Fe5Sb4 (Imm2, #44) was studied in PBEsol+DMFT at 600 K with a fixed double counting, paramagnetic, where its DMFT-calculated electronic gap of the paramagnet equals 0.0 eV, its largest single-axis instantaneous local moment from dynamical mean-field theory equals 2.45 μB and its DMFT persistent local moment equals 2.06 μB.

Within HSE06 + SOC, the ZnTe/Zn0.375Cd0.625S0.0625Se0.9375 heterojunction, pseudomorphic on ZnTe(001) is found to have a conduction band offset Ec(second layer) − Ec(first layer) of -1.177 eV, a valence band offset Ev(first layer) − Ev(second layer) of 0.713 eV, a calculated bandgap of the first layer of 1.989 eV and a calculated bandgap of the second layer of 1.526 eV.

half-Heusler HoNiBi was studied in r2SCAN, where its per-atom electron population of the occupied Ho(5d) states equals 2.3, its band center ε_5d − E_VBM of occupied Ho states equals -2.61 eV, its per-atom electron population of the occupied Ni(3d) states equals 9.0, its band center ε_3d − E_VBM of occupied Ni states equals -1.85 eV, its per-atom electron population of the occupied Bi(6s) states equals 1.6 and its band center ε_6s − E_VBM of occupied Bi states equals -11.58 eV.

Conduction-band electrons in Ba2SmSbO6 (Fm-3m, #225) was studied in HSE06, where its Seebeck coefficient S at T = 600 K and doping concentration 1e+18 cm⁻³ equals -461 μV K⁻¹, its Seebeck coefficient S at T = 600 K and doping concentration 1e+19 cm⁻³ equals -268 μV K⁻¹, its Seebeck coefficient S at T = 600 K and doping concentration 1e+20 cm⁻³ equals -118 μV K⁻¹ and its Seebeck coefficient S at T = 600 K and doping concentration 1e+21 cm⁻³ equals -79 μV K⁻¹.

Hf3Cu4Ge4 (Immm, #71) was studied in r2SCAN, where its mean Bader basin volume V_Bader of Hf equals 14.5 Å³, its mean Bader basin volume V_Bader of Cu equals 13.0 Å³ and its mean Bader basin volume V_Bader of Ge equals 18.5 Å³.

InAlF4 (I4/mcm, #140) was studied in r2SCAN + SOC, where its spin splitting of the valence band equals 0.00 meV, its k-linear spin-splitting coefficient of the valence band equals 0.00 eV Å, its magnitude of the conduction-band spin splitting equals 0.00 meV and its spin-splitting coefficient αCB equals 0.00 eV Å.

Sr2PtSn3 (Fmmm, #69) was studied in r2SCAN, where its interband ε2 at 0.5 eV equals 31, its interband ε2 at 0.75 eV equals 23, its interband ε2 at 1 eV equals 18, its interband ε2 at 1.25 eV equals 12, its interband ε2 at 1.5 eV equals 12 and its interband ε2 at 2 eV equals 19.

The O 1s core level of rhombohedral LaGaO3 (R-3c) was studied in HSE06, where its binding energy relative to the valence band maximum equals 526.40 eV.

Within r2SCAN, KNaSmNbO5 (P4/nmm, #129) is found to have a mean Bader basin volume V_Bader of K of 20.0 Å³, a mean Bader basin volume V_Bader of Na of 8.0 Å³, a mean Bader basin volume V_Bader of Sm of 15.0 Å³, a mean Bader basin volume V_Bader of Nb of 10.2 Å³ and a mean Bader basin volume V_Bader of O of 15.9 Å³.

Within r2SCAN, Cr2FeB2 (P4/mbm, #127) is found to have an enthalpy of formation of -0.31 eV atom⁻¹.

Within r2SCAN, Li3Ti4O8 (P-4m2, #115) (wavelength: 555, thickness: 200) is found to have a color coordinate a* of 35, a CIELAB b* of 10, a metric chroma (C*) of 37 and a flat-surface absorptance averaged over the solar spectrum of 56 %.

SnZn2SeTe2 (P3m1, #156) was studied in LC-ωPBE, where its calculated VBM–CBM gap equals 5.00 eV.